Simulation summary

Q: What does r²SCAN+rVV10 give for the 121Sb Mössbauer spectrum of AgSnSbSe3 in P21/m?
A: The chemical isomer shift of antimony with respect to InSb is -6.64 mm/s, the Sb Mössbauer quadrupole coupling constant e²qQ is 3.09 mm/s, the principal EFG component Vzz at the Sb site is -7.06 ×10²¹ V/m² and the quadrupole asymmetry parameter for antimony is 0.21.

Q: What does r²SCAN+rVV10 give for recoil-free γ-ray resonance absorption by antimony-121 in triclinic RbCuSb2Cl8 in P-1?
A: The chemical isomer shift of antimony with respect to InSb is -7.17 mm/s, the Sb Mössbauer quadrupole coupling constant e²qQ is 8.95 mm/s, the principal EFG component Vzz at the Sb site is -20.4 ×10²¹ V/m² and the quadrupole asymmetry parameter for antimony is 0.38.